{"formula": "C15H15F3N4O2", "sg": "No. 2", "xc": "r2SCAN+rVV10", "energy separation between the two highest valence bands [eV]": 0.04}